- Ca2BiO2(AsO4) (Cmc21), N_O center, site at 0 0.18 0.76, multiplicity 4, Wyckoff letter a: r²SCAN with HSE06 band edges unpaired-electron count n_unp at a net charge of +1 0.00, unpaired-electron count n_unp at a net charge of 0 1, unpaired-electron count n_unp at a net charge of -1 0.00